crystal  space group  functional  result
spessartine (Mn$_3$Al$_2$Si$_3$O$_{12}$)  -  r2SCAN+U  unit cell volume (160 atoms) 1570 Å³
TaNb$_2$Sn$_3$Se$_6$  P$\bar{6}$2m  r2SCAN  unit cell volume 284.7 Å³; number of atoms in the cell 12; volume per atom 23.73 Å³
AlPN2  P3m1  PBE+D3(BJ)  unit cell volume 177.0 Å³; number of formula units Z 4
Mg$_2$V$_2$(PO$_4$)$_2$(OH)F  P$\bar{1}$  r2SCAN+U  unit cell volume (Z = 2) 404.3 Å³
SiO2  Im-3m  r2SCAN  unit cell volume (Z = 16) 965.8 Å³
ZrIr2Sn  Cmcm  PET-OMAD-S (machine-learned potential)  unit cell volume (16 atoms) 281.4 Å³; volume per atom 17.59 Å³
Y$_5$Sn$_3$  P6$_3$/mcm  r2SCAN+D3  unit cell volume (Z = 2) 450.9 Å³
Cs$_4$Ba$_3$SrAs$_2$Sb$_2$  Fmm2  PBEsol  unit cell volume 2206 Å³; number of atoms in the cell 48
β-tin Si  I41/amd  r2SCAN  unit cell volume 61.03 Å³; number of atoms in the cell 4
Pb$_4$TeSe$_3$  Pm$\bar{3}$m  GFN1-xTB (tight binding)  unit cell volume (8 atoms) 217.5 Å³
LaAg$_8$Te$_6$  R$\bar{3}$  MACE-MPA-0 (machine-learned potential)  unit cell volume (hexagonal axes) 1302 Å³; number of atoms in the cell 45
PtCu$_3$  Pm$\bar{3}$m  EAM (force field)  unit cell volume 47.19 Å³; number of atoms in the cell 4; volume per atom 11.80 Å³